DFT results

Task: estimate the HSE06 hybrid DFT result for the Cu 2p3/2 photoelectron line of sulvanite-type Cu₃TaS₄.
Answer: binding energy below the valence band edge 929.70 eV

Q: What does r2SCAN meta-GGA give for the O 1s photoelectron line of ZrMo₂O₈ (space group C2/m, monoclinic) (reference: IrO2, in space group 136)?
A: The binding energy below the valence band edge is 527.96 eV, the core-level shift is -2.04 eV, the initial-state shift is -3.34 eV and the screening contribution to the core-level shift is 1.30 eV.

Task: estimate the HSE06 hybrid DFT result for the O 1s core level of CaAl4O7 (space group C2/c).
Answer: binding energy below the valence band edge 527.48 eV

Task: estimate the r2SCAN meta-GGA result for the O 1s photoelectron line of Y₃GaO₆ (space group Cmc2₁, orthorhombic) (reference: IrO2, in space group 136).
Answer: binding energy below the valence band edge 527.91 eV, core-level shift -2.09 eV, initial-state shift -3.82 eV and screening contribution to the core-level shift 1.73 eV